Computed values

Calculations on C₃In₃Sc₂Ta₄ (C2/c) with r2SCAN yield an intraband plasma frequency of 2.41 eV, an RMS Fermi velocity of 3.02 ×10⁵ m/s, a ρλ of 28.3 ×10⁻¹⁶ Ω m², a lowest plasma frequency ωp of 1.80 eV, an ωp,max of 2.67 eV and a ρλ product along the best axis of 23.3 ×10⁻¹⁶ Ω m².